Ag2Zn3 [#164] by PET-MAD-S 1.6 (machine-learned potential) -> bulk modulus 80 GPa
La6In3PSe2 [#12] by GGA-PBEsol -> bulk modulus 57 GPa
Ag2CaSnS4 [#121] by GGA-PBEsol -> bulk modulus 53 GPa
In2Al5P3As4 [#160] by SevenNet-0 (machine-learned potential) -> bulk modulus 65 GPa
Ti4ZrV3Ge4 [#121] by r²SCAN -> bulk modulus 146 GPa
Zn2NiO3 [#164] by r2SCAN+U -> bulk modulus 199 GPa
HfMn2Pd9 [#123] by r²SCAN -> bulk modulus 169 GPa
Ti3VWN5 [#160] by MACE-MPA-0 (machine-learned potential) -> bulk modulus 257 GPa
C10H21Br2N3 [P21] by r2SCAN+rVV10 -> bulk modulus 11 GPa
Fe2IrPt [#139] by r²SCAN -> bulk modulus 234 GPa
Y8As4PSe3 [#166] by r²SCAN -> bulk modulus 84 GPa
Zr2Co3CuAl2 [#156] by r²SCAN -> bulk modulus 134 GPa